Calculated properties

SnHf<sub>2</sub>SSe<sub>5</sub> [P3m1, no. 156], [11-20] axis strained uniaxially by +2.4%
functional: rVV10
volume: 26.1 Å³/atom